* C13H12AgN3S2 (P-1, No. 2): r²SCAN+rVV10 E above hull 231 meV per atom, atomisation energy per atom 4.88 eV atom⁻¹, density 1.93 g/cc
* (100) murdochite-type Ni6MnO8 surface: r²SCAN+U surface semi-local DFT electron affinity (EA) 3.54 eV, depth of the valence band maximum below the vacuum level in semilocal DFT 5.89 eV
* chromium(IV) oxide (Cmcm, No. 63): r²SCAN+U magnetic moment per atom 0.0 μB per atom; vs measured: CrO2 (P42/mnm): saturation moment per atom = 0.677 μB (0 K)
* Ba3Fe2GaO9 (barium iron gallium oxide) (P-3m1, No. 164): r²SCAN+U average Bader volume per Ba atom 19.8 Å^3, average Bader volume per Fe atom 7.0 Å^3, average Bader volume per Ga atom 7.2 Å^3, average Bader volume per O atom 11.8 Å^3
* Ba3ScIr2O9 (barium scandium iridium oxide) (P-3m1, No. 164): r2SCAN bulk modulus B0 172 GPa
* NdEr3S6 (P21/m), self-trapped electron: r2SCAN (remark: no self-trapped carrier was found) energy gain of the trapped state over the delocalized state 0.00 eV
* Pt(001) on YOF(0001) (rhombohedral oxyfluoride structure): r²SCAN+rVV10 (remark: this method failed a lab check: a work of adhesion's change between two substrates) reversible work per unit area to separate the interface into two free surfaces 0.550 J m-2, interfacial work of adhesion (bounded above by 2γ of the metal) 0.550 J m-2, contact angle 141 degrees
* SnBi2As2S7 (Cm): r2SCAN (remark: doubtful: it includes the strain energy of another functional's geometry) enthalpy of formation -0.3 eV atom⁻¹